GaAl$_{8}$ (I4/mmm, No. 139) by r²SCAN → resistivity times mean free path along worst axis 6.43 ×10⁻¹⁶ Ω m²
EuCoSiN (P4/nmm, No. 129) by r²SCAN → resistivity times mean free path along worst axis 76.1 ×10⁻¹⁶ Ω m²
FePdO$_{4}$ (I4$_{1}$md, No. 109) by r²SCAN+U → resistivity times mean free path along worst axis 86.9 ×10⁻¹⁶ Ω m², spin polarisation of current 60 %
Cu$_{3}$AgIn (C2/m, No. 12) by r²SCAN → resistivity times mean free path along worst axis 15.1 ×10⁻¹⁶ Ω m²